DFT results

With LDA, we obtain for ordered Al0.2Ga0.8P0.8Sb0.2 [R3m] a unit cell volume (hexagonal axes) of 638.2 Å³, a number of atoms in the cell of 30 and a volume per atom of 21.27 Å³.